| formula | space group | system | functional | result |
|---|---|---|---|---|
| Au4BaCaMg2 | R-3m, No. 166 | - | r²SCAN | E_above_hull 31 meV atom⁻¹; energy of cohesion 3.35 eV/atom; Fermi-level density of states 0.45 per eV per atom; bare electronic specific heat coefficient γ 8.48 mJ/(mol K²); density 8.55 g cm⁻³; formation energy with SOC -0.703 eV/atom |
| AcCmN2 | R-3m | - | r²SCAN | E_above_hull 67 meV atom⁻¹; energy of cohesion 5.59 eV/atom; Fermi-level density of states 0.04 per eV per atom; bare electronic specific heat coefficient γ 0.13 ×10⁻⁴ k_B/K per atom; density 11.3 g cm⁻³; M_tot 7 μB per formula unit |
| TeTi7 | Fm-3m, No. 225 | - | PBEsol+DMFT | γ 32.328 mJ/(mol K²) |
| C2TaTi3Tl2 | P3m1, No. 156 | - | PBEsol+DMFT | γ 8.960 mJ/(mol K²) |
| Ba2IrO3 | Immm, No. 71 | - | r2SCAN, harmonic | ω_upper/ω_lower of the lowest phonon gap (r2SCAN, 1 if none) 1.02; DFT-r2SCAN zero point energy 45.4 meV atom⁻¹; vibrational contribution to the entropy at 298 K using the r²SCAN functional 172.2 J/(mol K) |
| IrTi | Cmcm, No. 63 | - | r²SCAN | E_above_hull 9 meV atom⁻¹; energy of cohesion 6.85 eV/atom; Fermi-level density of states 0.27 per eV per atom; bare electronic specific heat coefficient γ 1.30 mJ/(mol K²); density 13.04 g cm⁻³; formation energy with SOC -0.940 eV/atom |
| Bi4AuTe7 | P-3m1 | - | r2SCAN+rVV10 | E_above_hull 55 meV atom⁻¹; energy of cohesion 2.81 eV/atom; Fermi-level density of states 0.59 per eV per atom; bare electronic specific heat coefficient γ 16.8 mJ/(mol K²); density 8.15 g cm⁻³; formation energy with SOC -0.121 eV/atom |
| AuS2Sc | R-3m, No. 166 | - | r2SCAN, harmonic | ω_upper/ω_lower of the lowest phonon gap (r2SCAN, 1 if none) 1.08; DFT-r2SCAN zero point energy 37.5 meV atom⁻¹; vibrational contribution to the entropy at 298 K using the r²SCAN functional 134.8 J/(mol K) |
| CuHgITe | Pna2_1, No. 33 | element: Cu | r2SCAN, harmonic | ω_upper/ω_lower of the lowest phonon gap (r2SCAN, 1 if none) 1.05; DFT-r2SCAN zero point energy 16.7 meV atom⁻¹; vibrational contribution to the entropy at 298 K using the r²SCAN functional 206.4 J/(mol K); Cu phonon band center from r2SCAN 108 cm⁻¹; mean force constant of Cu (r2SCAN) 51 N/m; RMS displacement of Cu along one axis at 0 K (r2SCAN) 0.0572 Å |
| AuEuGdTe3 | P2_1/m, No. 11 | - | r2SCAN+rVV10 | E_above_hull 5 meV atom⁻¹; energy of cohesion 4.35 eV/atom; Fermi-level density of states 0.17 per eV per atom; bare electronic specific heat coefficient γ 2.46 mJ/(mol K²); density 8.13 g cm⁻³; formation energy with SOC -1.343 eV/atom |
| Al6FeGa2 | P-62m, No. 189 | - | PBEsol+DMFT | γ 13.149 mJ/(mol K²) |
| Zr2NiPdCu2In2 | P-4m2 | - | r²SCAN | E_above_hull 4 meV atom⁻¹; energy of cohesion 4.54 eV/atom; Fermi-level density of states 0.37 per eV per atom; bare electronic specific heat coefficient γ 6.96 mJ/(mol K²); density 8.88 g cm⁻³ |
| Y3C2 | R-3c | - | r²SCAN | E_above_hull 97 meV atom⁻¹; energy of cohesion 5.86 eV/atom; Fermi-level density of states 0.40 per eV per atom; bare electronic specific heat coefficient γ 4.75 mJ/(mol K²); density 4.91 g cm⁻³ |
| FeSiP3O11 | R-3c | - | r2SCAN+U | S_vib(50 K) 13 J/(mol K); S_vib(100 K) 53 J/(mol K); S_vib(200 K) 146 J/(mol K); S_vib(298 K) 230 J/(mol K); S_vib(600 K) 435 J/(mol K); S_vib(1000 K) 616 J/(mol K) |
| Au2Ca3Ga4 | C2/m, No. 12 | - | r²SCAN | E_above_hull 14 meV atom⁻¹; energy of cohesion 3.42 eV/atom; Fermi-level density of states 0.40 per eV per atom; bare electronic specific heat coefficient γ 8.46 mJ/(mol K²); density 6.81 g cm⁻³; formation energy with SOC -0.714 eV/atom |
| NbW3Mo4 | Pmmm | - | r²SCAN | E_above_hull 5 meV atom⁻¹; energy of cohesion 6.66 eV/atom; Fermi-level density of states 0.46 per eV per atom; bare electronic specific heat coefficient γ 8.64 mJ/(mol K²); density 13.35 g cm⁻³; formation energy with SOC -0.049 eV/atom |